First-principles data

According to r²SCAN, Ti2BC [Cmcm] has a cell volume of 168.3 Å³ and a number of formula units Z of 4. At the r2SCAN+rVV10 level, Rb₅Te₃ [#87] shows a cell volume (Z = 4) of 1335 Å³. At the r²SCAN level, VCu₂Au [#129] shows a cell volume of 108.6 Å³ and a number of formula units Z of 2. According to r²SCAN, LaPt4Bi [F-43m] has a cell volume of 469.4 Å³ and a number of formula units Z of 4. According to rev-vdW-DF2, SnSi₃C₂Ge₂ [#156] has a cell volume (8 atoms) of 129.6 Å³ and a volume per atom of 16.19 Å³. According to r²SCAN, Na₂ZnH₄ [#114] has a cell volume of 207.5 Å³, a number of formula units Z of 2 and a volume per atom of 14.82 Å³. According to r2SCAN+rVV10, Cs₃YAc₂Se₆ [#12] has a cell volume of 866.4 Å³ and a number of atoms in the cell of 24. At the PBE level, PbSi₄C₅ [#82] shows a cell volume of 236.1 Å³, a number of atoms in the cell of 20 and a volume per atom of 11.80 Å³. According to N12, CsRb₂Au₃Sb₂ [#12] has a cell volume of 546.7 Å³ and a number of formula units Z of 2. According to PET-OMAD-S (machine-learned potential), PtGe₄Se₃Te₂ [#160] has a cell volume (hexagonal axes, 30 atoms) of 658.4 Å³. According to MACE-MPA-0 (machine-learned potential), MgZnO2 [Pmmn] has a cell volume of 79.30 Å³ and a number of formula units Z of 2. According to PBEsol, YSbO₄ [#141] has a cell volume of 348.9 Å³ and a number of formula units Z of 4. According to PET-OMat-S (machine-learned potential), KSrSb [#194] has a cell volume (6 atoms) of 216.4 Å³. At the MACE-MPA-0 (machine-learned potential) level, Ga₅AlN₂P₄ [#8] shows a cell volume of 420.1 Å³, a number of formula units Z of 2 and a volume per atom of 17.51 Å³. At the r2SCAN+rVV10 level, Cs2Pd3PtSe6 [R-3m] shows a cell volume (hexagonal axes, 36 atoms) of 994.0 Å³ and a volume per atom of 27.61 Å³. According to SevenNet-l3i5 (machine-learned potential), Ta₂Mo₂TiC₅ [#139] has a cell volume of 214.9 Å³ and a number of formula units Z of 2.